{"compound": "triclinic AsP₃Nb₄O₁₆", "space_group": "P1", "method": "PBEsol", "cell volume V (24 atoms) [Å³]": 311.8}
{"compound": "rhombohedral CdHgS₂", "space_group": "R3m", "method": "Stillinger-Weber (force field)", "volume of the conventional unit cell (hexagonal axes, 12 atoms) [Å³]": 299.8}
{"compound": "cubic Pt₂Au", "space_group": "Fd-3m", "method": "EAM (force field)", "unit cell volume [Å³]": 393.0, "number of atoms in the cell": 24}
{"compound": "diaspore (HAlO2)", "space_group": "Pnma", "method": "PET-OMAD-S+D3(BJ) (machine-learned potential)", "cell volume (Z = 4) [Å³]": 114.9}
{"compound": "K2PtPu3O12", "space_group": "P1", "method": "r2SCAN", "unit cell volume [Å³]": 325.1, "number of atoms in the cell": 18}
{"compound": "orthorhombic Ni₅Sn", "space_group": "Cmmm", "method": "PBEsol", "volume of the unit cell (Z = 2) [Å³]": 140.8}
{"compound": "RhNi2Cu2Al5", "space_group": "P4mm", "method": "r2SCAN+SOC", "cell volume V [Å³]": 125.1, "number of atoms in the cell": 10, "volume per atom [Å³]": 12.51}
{"compound": "rhombohedral BiB₃O₆ (bismuth triborate)", "space_group": "R3", "method": "r2SCAN", "unit-cell volume (hexagonal axes, 30 atoms) [Å³]": 256.8}